Computed values

Formula & Space group & Functional & Result \\
\hline
CaMo$_3$O$_{13}$P$_3$ & P2$_1$/m & r²SCAN+U & electron DOS mass m$_{de}$ 1.7 m_0; effective density of states in the conduction band at 300 K 5.6e+19 cm⁻³; energy separation to the next conduction band of the same spin 0.06 eV; energy of the opposite-spin conduction band minimum above the CBM 0.80 eV; hole effective mass 3.8 m_0; hole density-of-states effective mass 5.3 m_0 \\
C6H4N2O10Zn & C2/c & r²SCAN+rVV10 & electron DOS mass m$_{de}$ 19 m_0; effective density of states in the conduction band at 300 K 2.1e+21 cm⁻³; ΔE to next CB 0.00 eV; hole effective mass 7.5 m_0; hole density-of-states effective mass 7.2 m_0; valence band effective density of states N$_v$ at 300 K 4.9e+20 cm⁻³ \\
C11H9ClN2O4 & P-1 & r²SCAN+rVV10 & electron DOS mass m$_{de}$ 10 m_0; effective density of states in the conduction band at 300 K 8.4e+20 cm⁻³; ΔE to next CB 0.04 eV; hole effective mass 4.9 m_0; hole density-of-states effective mass 5.6 m_0; valence band effective density of states N$_v$ at 300 K 3.3e+20 cm⁻³ \\
Au$_2$CaF$_8$ & I422 & r2SCAN & electron DOS mass m$_{de}$ 4.8 m_0; effective density of states in the conduction band at 300 K 2.6e+20 cm⁻³; ΔE to next CB 0.13 eV; hole effective mass 3.1 m_0; hole density-of-states effective mass 5.4 m_0; valence band effective density of states N$_v$ at 300 K 3.2e+20 cm⁻³ \\
FeCaF$_5$ & C2/c & r²SCAN+U & electron DOS mass m$_{de}$ 42 m_0; effective density of states in the conduction band at 300 K 6.9e+21 cm⁻³; energy separation to the next conduction band of the same spin 0.00 eV; hole effective mass 3.3 m_0; hole density-of-states effective mass 13 m_0; valence band effective density of states N$_v$ at 300 K 1.2e+21 cm⁻³ \\
CH$_6$O$_8$P$_2$Pu & P2$_1$/c & r²SCAN+rVV10 & electron DOS mass m$_{de}$ 13 m_0; effective density of states in the conduction band at 300 K 1.2e+21 cm⁻³; energy separation to the next conduction band of the same spin 0.00 eV; energy of the opposite-spin conduction band minimum above the CBM 0.95 eV; hole effective mass 14 m_0; hole density-of-states effective mass 9.4 m_0 \\
zircon-type VNdO$_4$ & - & r2SCAN & electron DOS mass m$_{de}$ 1.1 m_0; effective density of states in the conduction band at 300 K 3e+19 cm⁻³; ΔE to next CB 0.72 eV; hole effective mass 4.2 m_0; hole density-of-states effective mass 7.7 m_0; valence band effective density of states N$_v$ at 300 K 5.3e+20 cm⁻³ \\
Ti$_7$Fe$_9$O$_{24}$ & P1 & r²SCAN+U & electron DOS mass m$_{de}$ 7.3 m_0; effective density of states in the conduction band at 300 K 5e+20 cm⁻³; energy separation to the next conduction band of the same spin 0.07 eV; energy of the opposite-spin conduction band minimum above the CBM 0.40 eV; hole density-of-states effective mass 11 m_0; valence band effective density of states N$_v$ at 300 K 9.3e+20 cm⁻³ \\
PbCs$_2$F$_8$ & C2/m & r2SCAN & electron DOS mass m$_{de}$ 33 m_0; effective density of states in the conduction band at 300 K 4.8e+21 cm⁻³; ΔE to next CB 1.55 eV; hole effective mass 24 m_0; hole density-of-states effective mass 16 m_0; valence band effective density of states N$_v$ at 300 K 1.6e+21 cm⁻³ \\
C10H10O4 & P-1 & r²SCAN+rVV10 & electron DOS mass m$_{de}$ 9.1 m_0; effective density of states in the conduction band at 300 K 6.9e+20 cm⁻³; ΔE to next CB 0.11 eV; hole effective mass 8.4 m_0; hole density-of-states effective mass 8.7 m_0; valence band effective density of states N$_v$ at 300 K 6.4e+20 cm⁻³ \\
Na2Co(NO3)4 & P21/c & r²SCAN+U & electron DOS mass m$_{de}$ 11 m_0; effective density of states in the conduction band at 300 K 9.1e+20 cm⁻³; energy separation to the next conduction band of the same spin 0.00 eV; energy of the opposite-spin conduction band minimum above the CBM 0.00 eV; hole density-of-states effective mass 13 m_0; valence band effective density of states N$_v$ at 300 K 1.2e+21 cm⁻³ \\
Ga$_2$SrO$_4$ & P2$_1$ & r2SCAN & electron DOS mass m$_{de}$ 0.38 m_0; effective density of states in the conduction band at 300 K 5.8e+18 cm⁻³; ΔE to next CB 2.07 eV; hole effective mass 6.4 m_0; hole density-of-states effective mass 5.6 m_0; valence band effective density of states N$_v$ at 300 K 3.3e+20 cm⁻³ \\
Np$_2$HgI$_6$ & P-31m & r²SCAN+rVV10 & electron DOS mass m$_{de}$ 39 m_0; effective density of states in the conduction band at 300 K 6.2e+21 cm⁻³; energy separation to the next conduction band of the same spin 0.00 eV; hole effective mass 0.87 m_0; hole density-of-states effective mass 0.79 m_0; valence band effective density of states N$_v$ at 300 K 1.8e+19 cm⁻³ \\
CaHCl$_2$ & C2/m & r²SCAN+rVV10 & electron DOS mass m$_{de}$ 2.3 m_0; effective density of states in the conduction band at 300 K 8.8e+19 cm⁻³; ΔE to next CB 0.13 eV; hole effective mass 3.4 m_0; hole density-of-states effective mass 5.9 m_0; valence band effective density of states N$_v$ at 300 K 3.6e+20 cm⁻³ \\
SrLiCsCl$_4$ & P2$_1$/m & r²SCAN+rVV10 & electron DOS mass m$_{de}$ 0.46 m_0; effective density of states in the conduction band at 300 K 7.7e+18 cm⁻³; ΔE to next CB 0.87 eV; hole effective mass 1.8 m_0; hole density-of-states effective mass 3.8 m_0; valence band effective density of states N$_v$ at 300 K 1.9e+20 cm⁻³ \\
AgNa$_5$S$_3$ & C2/c & r2SCAN & electron DOS mass m$_{de}$ 0.27 m_0; effective density of states in the conduction band at 300 K 3.6e+18 cm⁻³; ΔE to next CB 1.62 eV; hole effective mass 1.9 m_0; hole density-of-states effective mass 4.8 m_0; valence band effective density of states N$_v$ at 300 K 2.6e+20 cm⁻³ \\
KFr$_3$F$_4$ & Cmmm & r2SCAN & electron DOS mass m$_{de}$ 0.37 m_0; effective density of states in the conduction band at 300 K 5.6e+18 cm⁻³; ΔE to next CB 0.83 eV; hole effective mass 2.1 m_0; hole density-of-states effective mass 4.4 m_0; valence band effective density of states N$_v$ at 300 K 2.3e+20 cm⁻³ \\
C28H36O2S4Si2 & P-1 & r²SCAN+rVV10 & electron DOS mass m$_{de}$ 2.9 m_0; effective density of states in the conduction band at 300 K 1.3e+20 cm⁻³; ΔE to next CB 1.73 eV; hole effective mass 0.61 m_0; hole density-of-states effective mass 3.1 m_0; valence band effective density of states N$_v$ at 300 K 1.4e+20 cm⁻³ \\
BaPdSe$_2$O$_6$ & C2/c & r2SCAN & electron DOS mass m$_{de}$ 9.7 m_0; effective density of states in the conduction band at 300 K 7.6e+20 cm⁻³; ΔE to next CB 0.00 eV; hole effective mass 2.2 m_0; hole density-of-states effective mass 2.2 m_0; valence band effective density of states N$_v$ at 300 K 8e+19 cm⁻³ \\
Nb$_2$MgCa$_3$O$_9$ & P2$_1$/c & r2SCAN & electron DOS mass m$_{de}$ 1.4 m_0; effective density of states in the conduction band at 300 K 4.2e+19 cm⁻³; ΔE to next CB 0.03 eV; hole effective mass 18 m_0; hole density-of-states effective mass 20 m_0; valence band effective density of states N$_v$ at 300 K 2.3e+21 cm⁻³ \\
Pa$_2$BiAcO$_8$ & Pmmm & r2SCAN & electron DOS mass m$_{de}$ 1.4 m_0; effective density of states in the conduction band at 300 K 4.4e+19 cm⁻³; ΔE to next CB 0.29 eV; hole effective mass 0.89 m_0; hole density-of-states effective mass 0.95 m_0; valence band effective density of states N$_v$ at 300 K 2.3e+19 cm⁻³ \\
TaPuCe$_2$N$_6$ & P2$_1$/c & r2SCAN & electron DOS mass m$_{de}$ 7.3 m_0; effective density of states in the conduction band at 300 K 4.9e+20 cm⁻³; energy separation to the next conduction band of the same spin 0.00 eV; energy of the opposite-spin conduction band minimum above the CBM 0.13 eV; hole effective mass 2.5 m_0; hole density-of-states effective mass 5.5 m_0 \\
SmOF & Pnma & r2SCAN & electron DOS mass m$_{de}$ 2.1 m_0; effective density of states in the conduction band at 300 K 7.8e+19 cm⁻³; ΔE to next CB 0.10 eV; hole effective mass 1.7 m_0; hole density-of-states effective mass 2.7 m_0; valence band effective density of states N$_v$ at 300 K 1.1e+20 cm⁻³ \\
AgNaCsCl$_3$ & P2$_1$/m & r²SCAN+rVV10 & electron DOS mass m$_{de}$ 0.59 m_0; effective density of states in the conduction band at 300 K 1.1e+19 cm⁻³; ΔE to next CB 1.95 eV; hole effective mass 4.0 m_0; hole density-of-states effective mass 6.3 m_0; valence band effective density of states N$_v$ at 300 K 4e+20 cm⁻³ \\